| Crystal | Space group | Functional | Result |
|---|---|---|---|
| potassium tetrachlorogallate | Pnma | r2SCAN+SOC | hole-band spin splitting 0.00 meV; linear spin-splitting coefficient for holes 0.00 eV Å; conduction-band spin splitting 0.00 meV; spin-splitting coefficient αCB 0.00 eV Å |
| Cs2RbPbBr5 | Immm | r2SCAN+SOC | hole-band spin splitting 0.00 meV; linear spin-splitting coefficient for holes 0.00 eV Å; conduction-band spin splitting 0.00 meV; spin-splitting coefficient αCB 0.00 eV Å |
| Ca2YAgTe4 | P2/m | r2SCAN+SOC | hole-band spin splitting 0.00 meV; linear spin-splitting coefficient for holes 0.00 eV Å; conduction-band spin splitting 0.00 meV; spin-splitting coefficient αCB 0.00 eV Å |
| MgPdTeO₆ | P3̄1c | r2SCAN+SOC | hole-band spin splitting 0.00 meV; linear spin-splitting coefficient for holes 0.00 eV Å; conduction-band spin splitting 0.00 meV; spin-splitting coefficient αCB 0.00 eV Å |
| C₁₀H₁₃NO₃ | P1̄ | r2SCAN+SOC | hole-band spin splitting 0.00 meV; linear spin-splitting coefficient for holes 0.00 eV Å; conduction-band spin splitting 0.00 meV; spin-splitting coefficient αCB 0.00 eV Å |
| C₁₆H₁₃NO | P1̄ | r2SCAN+SOC | hole-band spin splitting 0.00 meV; linear spin-splitting coefficient for holes 0.00 eV Å; conduction-band spin splitting 0.00 meV; spin-splitting coefficient αCB 0.00 eV Å |
| hexagonal gallium(III) sulfide | P6₁ | r2SCAN+SOC | hole-band spin splitting 0.00 meV; conduction-band spin splitting 0.00 meV |
| LaInGeS₄ | P2₁ | r2SCAN+SOC | hole-band spin splitting 0.00 meV; conduction-band spin splitting 0.00 meV |
| Tl₂Ag₃(PO₄)₃ | C2/c | r2SCAN+SOC | hole-band spin splitting 0.00 meV; linear spin-splitting coefficient for holes 0.00 eV Å; conduction-band spin splitting 0.00 meV; spin-splitting coefficient αCB 0.00 eV Å |
| CdZnSn₂As₄ | I4̄ | r2SCAN+SOC | hole-band spin splitting 1 meV; conduction-band spin splitting 1 meV; spin-splitting coefficient αCB 0.38 eV Å |
| RbNaMg₂P₂ | P4mm | r2SCAN+SOC | hole-band spin splitting 0.00 meV; conduction-band spin splitting 0.00 meV |
| C₃₄H₁₈O₂₀Sr₅ | P1̄ | r2SCAN+SOC | hole-band spin splitting 0.00 meV; linear spin-splitting coefficient for holes 0.00 eV Å; conduction-band spin splitting 0.00 meV; spin-splitting coefficient αCB 0.00 eV Å |
| KLiPa₂S₆ | R3 | r2SCAN+SOC | hole-band spin splitting 37 meV; conduction-band spin splitting 160 meV |
| Ag₄AlF₇ | C2/m | r2SCAN+SOC | hole-band spin splitting 0.00 meV; linear spin-splitting coefficient for holes 0.00 eV Å; conduction-band spin splitting 0.00 meV; spin-splitting coefficient αCB 0.00 eV Å |
| Fr2GaCl5 | I4mm | r2SCAN+SOC | hole-band spin splitting 0.00 meV; conduction-band spin splitting 0.00 meV |
| RbReCl4 | Cmcm | r2SCAN+SOC | hole-band spin splitting 0.00 meV; linear spin-splitting coefficient for holes 0.00 eV Å; conduction-band spin splitting 0.00 meV; spin-splitting coefficient αCB 0.00 eV Å |
| Ac6TeO12 | R-3 | r2SCAN+SOC | hole-band spin splitting 0.00 meV; linear spin-splitting coefficient for holes 0.00 eV Å; conduction-band spin splitting 0.00 meV; spin-splitting coefficient αCB 0.00 eV Å |
| RbLi2AsS4 | I-42m | r2SCAN+SOC | hole-band spin splitting 16 meV; conduction-band spin splitting 0.00 meV |
| La₅As₂O₁₀Br | C2/m | r2SCAN+SOC | hole-band spin splitting 0.00 meV; linear spin-splitting coefficient for holes 0.00 eV Å; conduction-band spin splitting 0.00 meV; spin-splitting coefficient αCB 0.00 eV Å |
| Ba₃In₂Se₆ | C2/c | r2SCAN+SOC | hole-band spin splitting 0.00 meV; linear spin-splitting coefficient for holes 0.00 eV Å; conduction-band spin splitting 0.00 meV; spin-splitting coefficient αCB 0.00 eV Å |
| NbS2Br2 | C2/m | r2SCAN+SOC | hole-band spin splitting 0.00 meV; linear spin-splitting coefficient for holes 0.00 eV Å; conduction-band spin splitting 0.00 meV; spin-splitting coefficient αCB 0.00 eV Å |
| Ba₃Bi₂(PO₄)₄ | C2/c | r2SCAN+SOC | hole-band spin splitting 0.00 meV; linear spin-splitting coefficient for holes 0.00 eV Å; conduction-band spin splitting 0.00 meV; spin-splitting coefficient αCB 0.00 eV Å |
| Ba₂SrCaTe₄ | P2/m | r2SCAN+SOC | hole-band spin splitting 0.00 meV; linear spin-splitting coefficient for holes 0.00 eV Å; conduction-band spin splitting 0.00 meV; spin-splitting coefficient αCB 0.00 eV Å |
| KBaYSi₂O₇ | P2₁/c | r2SCAN+SOC | hole-band spin splitting 0.00 meV; linear spin-splitting coefficient for holes 0.00 eV Å; conduction-band spin splitting 0.00 meV; spin-splitting coefficient αCB 0.00 eV Å |